Calculated properties

## trigonal Zr2C (No. 164)
SevenNet-l3i5 (machine-learned potential) results
atomic volume: 17.9 Å^3/atom